FeNiP (space group P-62m) / GGA-PBEsol / density of states within about 0.2 eV of the Fermi energy: 0.619 states/eV per atom / spin polarization near E_F: -70.91 % / highest spin magnetic moment among all atomic sites: 1.290 Bohr magnetons / MAE per atom (> 0 for easy axis): -0.066 meV atom⁻¹ / MCA energy density (+ easy axis, − easy plane): -0.997 MJ/m³ / μ_orb of the most magnetic element: 0.031 Bohr magnetons
In2Se (space group C2/m) / r²SCAN / density of states within about 0.2 eV of the Fermi energy: 0.209 states/eV per atom
BaSnGeO5 (space group C2/c) / r²SCAN / hydrostatic pressure coefficient of the energy gap: 75.1 meV/GPa / calculated volume deformation potential of the band gap a_V: -8.54 eV / calculated dE_g^dir/d ln V: -8.09 eV / modulus of hydrostatic compression: 114 GPa
YSc3 (space group P-6m2) / r²SCAN / Y local moment: 0.34 Bohr magnetons
Eu3Rh2B2N3 (space group I4/mmm) / r²SCAN / interband imaginary permittivity ε″ at 3 eV: 6.2 / interband imaginary permittivity ε″ at 5 eV: 4.9
Sr2CaWO6 (space group P21/c), (001) surface / r2SCAN+rVV10 / surface energy per unit area: 1.29 J/m2
ZrCuSiAs-type LaZnAsO (space group P4/nmm), Mg substituting for La (MgLa), Δμ at the growth limit of lowest defect ΔH_f / r2SCAN with HSE06 band edges / E_form (E_F at midgap): 1.06 eV
Ge4SnSe2Te3 (space group R-3m) / PET-OMat-S (machine-learned potential) / elastic stiffness constant C44: 44.32 GPa / ν (Hill average): 0.238 / longitudinal wave velocity of the polycrystalline aggregate: 3.716 km/s / polycrystalline transverse sound velocity: 2.178 km/s / Debye temperature derived from elastic moduli: 241.8 K